Computed values

r2SCAN+rVV10 with HSE06 band edges predicts that TiO2 (100) (P42/mnm) with an InPS4 (100) overlayer has a valence offset (film less substrate) of 0.984 eV and a conduction offset (film less substrate) of 1.08 eV.

r2SCAN+rVV10 with HSE06 band edges gives P-3m1 La2O3(0001) on P4/nmm AgLaOS(001) a valence offset (film less substrate) of -1.62 eV and a conduction offset (film less substrate) of 1.26 eV.

r2SCAN+rVV10 with HSE06 band edges predicts that Pnnm RuSb2(010) on P63mc AlN(10-10) has a valence offset (film less substrate) of 2.31 eV and a conduction offset (film less substrate) of -2.81 eV.

r2SCAN+rVV10 with HSE06 band edges gives hexagonal CdSe (0001)A with a PbCl2 (001) overlayer a valence offset (film less substrate) of -1.98 eV and a conduction offset (film less substrate) of 0.825 eV.